Calculated properties

Y3Ni4 (space group Immm) / r2SCAN / ε2^inter(3 eV): 12 / ε2^inter(5 eV): 4.9
NaLi3MnN3 (space group R-3) / r2SCAN+SOC / magnetization due to electron spin: 0.13 T
Mg₄CdS₄Se (space group I4̄m2, no. 119) / DD-r2SCANH / theoretical Eg^dir: 4.567 eV
rhombohedral indium(II) selenide, at 300 K / r2SCAN+rVV10 / median velocity of phonons carrying heat along the best-conducting direction: 1.3 km s⁻¹ / κ-weighted median phonon lifetime for transport along the most conductive direction: 42 ps
Fe₅Ge (space group Cmmm, no. 65) / PBEsol (remark: doubtful: it relaxed to a cell whose proportions differ from the given one's by over 8%) / density of states within about 0.2 eV of the Fermi energy: 1.006 states/eV per atom / spin polarization near the Fermi level: -5.52 % / largest single-site spin moment (m_max): 2.259 μ_B
ZrRh3 on AlAs(001) / r2SCAN / specific interfacial energy: 0.34 J/m²
Pd₂Ta (space group Immm, no. 71) / r2SCAN / electron-phonon coupling parameter: 0.503 / conduction-electron mean free path at 300 K: 7.953 nm
ZnBa₃ (space group Cmcm, no. 63) / r2SCAN+rVV10 / volume dependence of the magnetic moment, ∂ln m/∂ln V: 0.29 / bulk modulus B: 10.7 GPa
CaMnSi2O6 (space group C2/c) / r2SCAN+U / average linear thermal expansion coefficient at 100 K: 4.5 10⁻⁶/K / average linear thermal expansion coefficient at 200 K: 7.4 10⁻⁶/K / average linear thermal expansion coefficient at 300 K: 8.7 10⁻⁶/K / average linear thermal expansion coefficient at 400 K: 9.4 10⁻⁶/K / average linear thermal expansion coefficient at 500 K: 9.8 10⁻⁶/K / average linear thermal expansion coefficient at 700 K: 10.3 10⁻⁶/K
HfY₂N₃ (space group I4/mmm, no. 139) / r2SCAN / principal EFG component Vzz at the Y site: 3.83 ×10²¹ V/m² / η of the EFG at Y: 0.00 / principal EFG component Vzz at the Hf site: -28.1 ×10²¹ V/m² / η of the EFG at Hf: 0.00 / absolute value of the nuclear quadrupole coupling constant of hafnium: 2290 MHz / highest NQR transition frequency for Hf: 491 MHz
Al₇Cu₂Co₅ (space group P4/mmm, no. 123) / TM / density of states within about 0.4 eV of the Fermi energy: 0.404 states/eV per atom
ZnRaAsF (space group P4/nmm, no. 129) / r2SCAN / ΔE_hull: 0.0 meV atom⁻¹ / cohesive energy per atom: 3.71 eV atom⁻¹ / density: 7.03 g cm⁻³ / energy of formation including the spin-orbit interaction: -2.039 eV atom⁻¹
Sn₄Cu₃PtLa₂ (space group P4̄m2, no. 115) / r2SCAN / heat of formation: -0.60 eV atom⁻¹
GaHf₄GeSi₂ (space group P6̄m2, no. 187) / PBEsol / heat of formation: -0.49 eV atom⁻¹
LaY2Ni (space group P4/mmm) / r2SCAN / Re(ε) at 633 nm: -7.5 / dielectric loss factor ε″ at 633 nm wavelength: 16
AgNaI₂ (space group R3̄m, no. 166) / r2SCAN / heat of formation: -0.86 eV atom⁻¹
La₃WO₉B (space group P6₃, no. 173) / r2SCAN / rms thermal displacement of O atoms parallel to c at 298 K: 0.099 Å / 298 K rms displacement ⟨u_⊥c²⟩^(1/2) of oxygen atoms: 0.105 Å
Pd3Ge (space group Pm-3m) / r2SCAN / K0: 178 GPa
InLaFr₂Cl₆ (space group Fm3̄m, no. 225) / r2SCAN+rVV10 / avg. Bader vol. (Fr): 49.5 Å3 / avg. Bader vol. (La): 20.2 Å3 / avg. Bader vol. (In): 27.4 Å3 / avg. Bader vol. (Cl): 37.9 Å3
HgBeTe2 (space group I-42d), (110) surface / HSE06, as a correction to r2SCAN+rVV10 / surface IP (HSE06): 5.41 eV / EA (HSE06, most stable surface): 3.52 eV
SrZnSnSe4 (space group Ama2) / r2SCAN (remark: signs depend on the cell's orientation) / d32 (SHG): -29.2 pm/V / d31 (SHG): 26.6 pm/V / d33 (SHG): -4.01 pm/V
Ba₂Sb (space group Pnma, no. 62) / r2SCAN+rVV10 / magnetic polarization J: 0.092 T / Fermi-level spin polarization: 44 %
CuK₂P₂O₇ (space group P4̄2₁m, no. 113) / r2SCAN / modulus of rigidity (G): 30.3 GPa / Young's modulus of elasticity: 76.4 GPa / Poisson's ratio ν: 0.26 / density: 2.94 g cm⁻³ / bulk modulus B: 47.6 GPa / Ranganathan–Ostoja-Starzewski anisotropy index: 1.1
Ga₆PtLa (space group P4/mmm, no. 123) / PBEsol+SOC / electron–phonon coupling constant λ: 0.44 / percentage of the electron-phonon coupling constant λ from the three lowest branches: 26 % / superconducting critical temperature Tc: 0.38 K / superconducting Tc from anisotropic theory: 0.40 K / superconducting transition temperature from the McMillan formula: 0.47 K / Allen–Dynes Tc: 0.47 K
VTaO₄ (space group P2/c, no. 13) / r2SCAN+U shifted to the HSE06 gap / n (E ∥ b, λ = 589 nm): 2.23 / refractive index at 589 nm at 25° to the c axis: 2.24 / refractive index at 589 nm in a direction 26° from the a axis: 2.31
SnCuKCl₆ (space group P3̄1c, no. 163) / r2SCAN+rVV10 / avg. Bader vol. (K): 21.6 Å3 / avg. Bader vol. (Cu): 12.1 Å3 / avg. Bader vol. (Sn): 12.8 Å3 / avg. Bader vol. (Cl): 31.7 Å3
WMnLi₂O₆ (space group R3, no. 146) / r2SCAN+U / ΔE_hull: 55 meV atom⁻¹ / density: 6.13 g cm⁻³
TiV7 (space group R-3m) / r2SCAN / principal EFG component Vzz at the Ti site: 0.72 ×10²¹ V/m² / η of the EFG at Ti: 0.00 / absolute value of the nuclear quadrupole coupling constant of titanium: 4.28 MHz / highest NQR transition frequency for Ti: 0.918 MHz
BaRhInGe (space group P4/nmm) / r2SCAN / average QTAIM charge of Ba: 1.24 e / average QTAIM charge of Rh: -0.58 e / average QTAIM charge of In: -0.40 e / average QTAIM charge of Ge: -0.26 e
Cs2Ba3(P2O7)2 (space group P212121) / r2SCAN0 / heat of formation: -2.90 eV atom⁻¹
BiCuOS (bismuth copper oxysulfide) (space group P4/nmm, no. 129) / r2SCAN / static k value: 102.0
Al₄In₃AgSr₂ (space group P4̄m2, no. 115) / r2SCAN / reflectance (λ = 450 nm): 60 % / reflectance (λ = 550 nm): 58 % / reflectance (λ = 633 nm): 58 % / reflectance (λ = 650 nm): 58 %